Simulation summary

Crystal	Symmetry	Functional	Remark	Result	experiment
PbS4Sr3	Pmmm	r²SCAN+rVV10	-	distance to the convex hull 8 meV per atom; cohesive energy per atom 4.69 eV/atom; density 4.60 g/cm3; SOC-corrected formation energy -2.003 eV/atom	-
Cl6CsKPd	P312	r²SCAN+rVV10	-	distance to the convex hull 139 meV per atom; cohesive energy per atom 2.92 eV/atom; density 2.63 g/cm3	-
NaNb2WO8	P-1	r²SCAN+U	-	distance to the convex hull 59 meV per atom; density 6.05 g/cm3	-
gypsum (CaSO4·2H2O)	-	r²SCAN+rVV10	-	distance to the convex hull 19 meV per atom; cohesive energy per atom 4.38 eV/atom; density 2.39 g/cm3	density 2.35 g/cm³ (gypsum, powder, pigment, printed as specific gravity)
Ni6O7	P-1	r²SCAN+U	-	distance to the convex hull 56 meV per atom; density 6.22 g/cm3	-
LaNpN3	Imma	DFT-r2SCAN	-	distance to the convex hull 8 meV per atom; cohesive energy per atom 6.08 eV/atom; density 9.36 g/cm3; SOC-corrected formation energy -1.597 eV/atom	-
Cs2CuMnCl6	P4/nmm	r²SCAN+U+rVV10	-	distance to the convex hull 7 meV per atom; density 3.88 g/cm3	-
AuH5Na2	I4mm	DFT-r2SCAN	-	distance to the convex hull 39 meV per atom; cohesive energy per atom 2.31 eV/atom; density 4.15 g/cm3; SOC-corrected formation energy -0.169 eV/atom	-
H3STl	Pmc21	r²SCAN+rVV10	-	distance to the convex hull 39 meV per atom; cohesive energy per atom 2.63 eV/atom; density 4.15 g/cm3; SOC-corrected formation energy -0.117 eV/atom	-
ordered Rb0.25K0.75H	I4/mmm	DFT-r2SCAN	-	distance to the convex hull 6 meV per atom; cohesive energy per atom 1.86 eV/atom; density 1.80 g/cm3	-
Ni5O6	C2/m	DFT-r2SCAN	-	distance to the convex hull 44 meV per atom; cohesive energy per atom 4.77 eV/atom; density 6.21 g/cm3	-
AgBr4CeI	C2/m	r²SCAN+rVV10	-	distance to the convex hull 140 meV per atom; cohesive energy per atom 3.36 eV/atom; density 4.59 g/cm3; SOC-corrected formation energy -1.233 eV/atom	-
O9P2Sr2V	Cc	r²SCAN+U	-	distance to the convex hull 0.0 meV per atom; density 4.25 g/cm3	-
Ca2Mo3O8	P63mc	r²SCAN+U	-	distance to the convex hull 84 meV per atom; density 4.60 g/cm3	-
BiRb3Se6Y2	C2/m	r²SCAN+rVV10	-	distance to the convex hull 0.0 meV per atom; cohesive energy per atom 4.16 eV/atom; density 5.04 g/cm3; SOC-corrected formation energy -1.641 eV/atom	-
Co2FO3	Cmce	r²SCAN+U	-	distance to the convex hull 179 meV per atom; density 5.24 g/cm3	-
NiPS4	P-1	r²SCAN+rVV10	-	distance to the convex hull 115 meV per atom; cohesive energy per atom 3.70 eV/atom; density 2.50 g/cm3	-
B2Be2FKO6Sr	P63/m	DFT-r2SCAN	-	distance to the convex hull 4 meV per atom; cohesive energy per atom 6.07 eV/atom; density 3.14 g/cm3	-
Cs2VCl4F2	C2/m	r²SCAN+U+rVV10	-	distance to the convex hull 2 meV per atom; density 3.57 g/cm3	-
F7Tl3W	R3m	r²SCAN+U	-	distance to the convex hull 0.0 meV per atom; density 7.56 g/cm3	-
Ga2TiI8	C2/m	r²SCAN+U+rVV10	-	distance to the convex hull 0.0 meV per atom; density 4.64 g/cm3; SOC-corrected formation energy -0.662 eV/atom	-
AgCs3Pb4	Pmmn	DFT-r2SCAN	-	distance to the convex hull 0.0 meV per atom; cohesive energy per atom 2.36 eV/atom; density 6.01 g/cm3; SOC-corrected formation energy -0.357 eV/atom	-
C7H5N5O3	Pnma	r²SCAN+rVV10	-	distance to the convex hull 504 meV per atom; cohesive energy per atom 4.90 eV/atom; density 1.69 g/cm3	-
CdCl6Zn2	C2/c	r²SCAN+rVV10	-	distance to the convex hull 42 meV per atom; cohesive energy per atom 2.78 eV/atom; density 3.22 g/cm3	-
GeO5Sr3	P-43m	DFT-r2SCAN	-	distance to the convex hull 74 meV per atom; cohesive energy per atom 5.33 eV/atom; density 4.63 g/cm3	-
Er2O12S3	Pbcn	DFT-r2SCAN	4f levels left out	distance to the convex hull 0.0 meV per atom; density 3.84 g/cm3	density 3.678 g/cm³ (orthorhombic)
6H-Ba4O9Ta2	P63/m	DFT-r2SCAN	-	distance to the convex hull 0.0 meV per atom; cohesive energy per atom 6.54 eV/atom; density 6.59 g/cm3; SOC-corrected formation energy -3.231 eV/atom	-
Cl6Cu2K2Mg	C2/m	r²SCAN+rVV10	-	distance to the convex hull 54 meV per atom; cohesive energy per atom 3.44 eV/atom; density 2.80 g/cm3	-
CaCo3O12V4	P1	r²SCAN+U	-	distance to the convex hull 57 meV per atom; density 5.11 g/cm3	-
Rb2PuTa3O12	R-3m	r²SCAN+U	-	distance to the convex hull 50 meV per atom; density 6.52 g/cm3	-
BO3Tl3	P63/m	DFT-r2SCAN	-	distance to the convex hull 0.0 meV per atom; cohesive energy per atom 4.45 eV/atom; density 7.94 g/cm3; SOC-corrected formation energy -1.396 eV/atom	-
PtBr2	P21/c	r²SCAN+rVV10	-	distance to the convex hull 34 meV per atom; cohesive energy per atom 3.29 eV/atom; density 7.32 g/cm3; SOC-corrected formation energy -0.232 eV/atom	PtBr2 (phase not stated): cohesive energy 2.96 eV per atom (heats of formation), density 6.652 g/cm³, formation enthalpy -82 kJ/mol (298 K)